First-principles data

Crystal & Symmetry & Functional & Cell volume (16 atoms) [Å³] \\
\hline
Th3GeSi4 & Amm2 & hybrid DFT (HSE06) & 349.3 \\